First-principles data

Q: What does r²SCAN+rVV10 with HSE06 band edges give for interstitial Te in InAlTe3 (space group Cc)?
A: The N_unpaired (q = +2) is 0.00, the N_unpaired (q = +1) is 1, the N_unpaired (q = 0) is 0.00 and the N_unpaired (q = -2) is 0.00.

Q: What does DFT (PBEsol) give for tetragonal TiRb₂Cl₄Br₂ (space group I4/mmm) ((001)-plane biaxial strain: +0.8%)?
A: The lowest q = 0 optical phonon frequency ν_opt (minus sign if imaginary) is 20.75 cm⁻¹.

Task: estimate the r²SCAN+rVV10 result for amorphous In56Sn24Zn20 oxide (remark: a learned potential made the glass; this method failed its lab check; its conductivities tend to be low).
Answer: κAF(100 K) 0.454 W/m·K, κAF(150 K) 0.597 W/m·K, κAF(200 K) 0.696 W/m·K, κAF(250 K) 0.764 W/m·K, κAF(400 K) 0.866 W/m·K and κAF(500 K) 0.896 W/m·K

Task: estimate the r²SCAN+rVV10 result for tetragonal In(101) on a trigonal AgScSe₂(101̄0) substrate (remark: this method failed a lab check: work of separation).
Answer: work of separation 0.665 J/m²

Task: estimate the r2SCAN meta-GGA result for LiCe4Ge4 (space group Pnma).
Answer: magnetic moment per atom 0.6 μ_B/atom

Q: What does DD-r²SCANH give for hexagonal NaAs₄N₃O₆ (space group P6/mmm)?
A: The E_onset (α = 10 μm⁻¹) is 6.135 eV, the reflectance (589 nm) is 8.589 %, the real refractive index (589 nm) is 1.829, the extinction coefficient at 589 nm is 0.000, the real refractive index (193 nm) is 2.539 and the extinction coefficient at 193 nm is 0.600.

Task: estimate the AM05 result for tetragonal Mg₄KAs₃ (space group P4/mmm).
Answer: lowest q = 0 optical phonon frequency ν_opt (minus sign if imaginary) 44.87 cm⁻¹

Task: estimate the r2SCAN meta-GGA result for Cu2CdSnSeS3 (space group Cm).
Answer: electron effective mass mn* (density of states) 0.075 m_0, conduction band effective density of states Nc at room temperature 5.1e+17 cm⁻³, energy of the next conduction band above the lowest one 1.92 eV, effective mass of a hole (m*h) 0.97 m_0, valence band DOS mass 2.1 m_0 and effective density of states at the valence band edge at room temperature 7.8e+19 cm⁻³

Q: What does r2SCAN meta-GGA give for orthorhombic GaTa (space group Cmcm)?
A: The real part of the relative permittivity at 633 nm is 3.4 and the dielectric loss factor ε″ at 633 nm wavelength is 21.

Q: What does r²SCAN+rVV10 give for Sn2ICl3 (space group C2/m)?
A: The iodine electric field gradient (Vzz) is -26.8 ×10²¹ V/m², the I-site field-gradient asymmetry parameter is 0.17, the abs(CQ) for I is 445 MHz and the position of the highest-frequency peak in the iodine NQR spectrum is 133 MHz.

Task: estimate the HSE06 hybrid DFT result for tetragonal Al₅Mn₂Mo (space group I4/mmm).
Answer: DOS near EF (about ±0.2 eV) 0.299 states/eV per atom, spin polarisation near the Fermi level -15.39 % and largest on-site spin moment 3.650 μ_B

Task: estimate the r²SCAN+rVV10 with HSE06 band edges result for orthorhombic Ca₃AsN(100) deposited on tetragonal BaTiO₃(110).
Answer: valence band step from BaTiO₃ to Ca₃AsN 3.06 eV and conduction band step from BaTiO₃ to Ca₃AsN 1.40 eV

Q: What does DFT (PBEsol) give for cubic PdSi₂ (space group Fm3̄m)?
A: The formation energy from the elements is -0.3 eV/atom.

Task: estimate the r2SCAN meta-GGA result for monoclinic BiLuO₃ (space group C2/c).
Answer: maximum polar LO phonon wavenumber 605 cm⁻¹

Q: What does HSE06 hybrid DFT give for tetragonal titanium monosilicide (TiSi) (space group P4/mmm)?
A: The lowest q = 0 optical phonon frequency ν_opt (minus sign if imaginary) is 217.6 cm⁻¹.

Task: estimate the r²SCAN+rVV10 result for tetragonal In(110) on a cubic Cs(100) substrate, fit 4.
Answer: work of separation 0.957 J/m², shortest nearest-neighbor distance across the interface 3.60 angstrom and interfacial contact potential 2.13 eV

Q: What does r2SCAN meta-GGA give for orthorhombic NiBa₂H₆ (space group Cmce)?
A: The ΔE_hull is 0.0 meV atom⁻¹, the cohesive energy Ec is 3.04 eV/atom and the D_calc is 4.58 g/cm^3.

Task: estimate the phonons alone in r²SCAN, at 300 K result for La4Ni3Ir (space group Pmm2).
Answer: r2SCAN electron mean free path at room temperature 3.3 nm

Task: estimate the HSE06 hybrid DFT result for stannite-type InZn₂CuS₄.
Answer: calculated Eg^dir 2.05 eV and calculated band gap with SOC 2.05 eV

Q: What does r2SCAN meta-GGA give for orthorhombic BeBa₂O₃ (space group Cmce)?
A: The Be–O nearest-neighbor distance is 1.68 angstrom and the Ba–O nearest-neighbor distance is 2.67 angstrom.

Q: What does r²SCAN+rVV10 give for KCdBr2Cl (space group P21/m)?
A: The occupation n_3p per K atom is 6.0, the VBM-referenced center of mass of the occupied K 3p partial DOS is -11.67 eV, the occupation n_4d per Cd atom is 10, the VBM-referenced center of mass of the occupied Cd 4d partial DOS is -6.96 eV, the occupation n_4p per Br atom is 5.7 and the VBM-referenced center of mass of the occupied Br 4p partial DOS is -1.40 eV.

Task: estimate the r2SCAN meta-GGA result for the Bi–Ir exchange defect in pyrochlore bismuth iridate (charge: 0).
Answer: formation energy of a pair of neighbouring anti-site defects 2.70 eV

Q: What does r²SCAN+rVV10 give for P-4m2 HgCdTe2(112) [zincblende (110)] on I-42d AgInTe2(110), fit 3?
A: The work of separation is 0.68 J/m², the distance between the closest film and substrate atoms is 2.76 angstrom and the interface dipole barrier is -0.12 eV.

Q: What does Stillinger-Weber (force field) give for Cd3HgS2Te2 (space group P3m1) (+1% uniaxial strain along [0001])?
A: The lowest q = 0 optical phonon frequency ν_opt (minus sign if imaginary) is 36.34 cm⁻¹.